Tl2S (P63/mmc), scheme: MBD-FI, parts: layers by HSE06+TS (on r²SCAN+rVV10's structures, with its gain from restacking) => HSE06 exfoliation energy E_exf with TS dispersion correction 30.0 meV/Å^2